DFT results

HfZrO4 [P-1], neutral Zr vacancy, Zr-rich; r2SCAN; total moment difference (final − initial): 0.0 Bohr magnetons
ordered Hg0.5Cd0.25Zn0.25S [I-42m, #121], neutral Hg monovacancy, Hg-rich growth conditions; r2SCAN; total moment difference (final − initial): 0.0 Bohr magnetons